DFT results

When cubic BiRhSe (bismuth rhodium selenide) [P2_13, no. 198] is calculated with r²SCAN, the highest principal lattice thermal conductivity (LTC) at 300 K from an r2SCAN phonon BTE calculation is 10.44 W/(m·K).